[r2SCAN] Ba3YbRu2O9 (P6_3/mmc): magnetization M = 0.07 μB/atom
[r2SCAN] Y2RhIrGa2 (Pmc2_1): unscreened Drude plasma frequency ħω_p = 2.87 eV, minimum unscreened plasma energy over polarizations = 2.48 eV, first (lowest) plasmon energy = 14.67 eV, absorptance averaged over the solar spectrum in the opaque limit = 47 %, visible light transmission (VLT) through a 10 nm film = 24 %, width of the hyperbolic region = 0.00 eV
[rVV10] Cu2InGaTe4 (I-4) (remark: doubtful: it includes the strain energy of another functional's geometry): heat of formation = -0.22 eV per atom
[PBEsol] LiTiIrSi (F-43m) (remark: doubtful): mean electronic dielectric constant ε∞ = 18.33, long-wavelength index of refraction (isotropic average) = 4.281
[r2SCAN] LiBi(BO3)2 (R-3): electron effective mass m* = 1.30 m_e
[r2SCAN] Ca5Ga2N4 (Cmce) (remark: the magnetic order is undecided): largest local moment = 0.04 Bohr magnetons, spontaneous magnetization = 0.04 T, magnitude of the spin polarization at the Fermi level = 69 %
[r2SCAN] La4Rh3 (R-3m): lanthanum 5d occupation number per atom = 2.1, barycentre of the filled part of the La 5d band referenced to the Fermi energy = -2.24 eV, lanthanum 4f occupation number per atom = 0.2, barycentre of the filled part of the La 4f band referenced to the Fermi energy = -1.97 eV, rhodium 4d occupation number per atom = 8.3, barycentre of the filled part of the Rh 4d band referenced to the Fermi energy = -2.41 eV
[r²SCAN+rVV10 with HSE06 band edges] Ni(001) on ZrO2(101) (tetragonal zirconia structure): electron barrier height = 1.81 eV; vs experimental value: Ni on ZrO2: Schottky barrier for electrons 3.2 eV (ALD film on (100) Si, internal photoemission)
[r2SCAN] Sn2GeSi (I-42d): mean atoms-in-molecules (AIM) basin volume for Sn = 28.9 Å3, mean atoms-in-molecules (AIM) basin volume for Ge = 27.9 Å3, mean atoms-in-molecules (AIM) basin volume for Si = 26.2 Å3
[r²SCAN+rVV10] C11H16ClNO2 (P-1): Cl quadrupolar coupling magnitude = 5.77 MHz, highest nuclear quadrupole resonance frequency of chlorine = 2.92 MHz
[r²SCAN + spin-orbit coupling] InAl3Te4 (P63mc) (remark: The undoped crystal's own electrons and holes change the coefficient by 10 μV/K or more up to 10¹⁸ per cm³ at 900 K, and the second set's often at heavier doping and lower temperature too. Those values hang on the gap, and on giving electrons and holes the same relaxation time. r2SCAN usually makes a gap too narrow. HSE06 gives these bands a gap of 1.27 eV): σa/τ (undoped, 900 K) = 0.021 ×10¹⁸ per Ω m s
[HSE06] Y5ScN6 (C2/m): computed minimum direct energy gap = 1.58 eV
[PBEsol] Cu3Ga (Pm-3m): lowest optical-branch frequency at the BZ center (negative for an imaginary mode) = 157.3 1/cm
[LDA] AgCoB (P4/nmm): heat of formation = 0.04 eV per atom
[r2SCAN] C15b LaMgNi4, (110) face, terminated by 2 Ni, with LaMgNi2 beneath: E_vac − EF = 3.93 eV
[r²SCAN with HSE06 band edges] Mg2CdZnS4 (I-42m), antisite cadmium on the zinc sublattice (CdZn), under the most favorable growth conditions for the defect: formation energy (EF = Eg/2) = 0.06 eV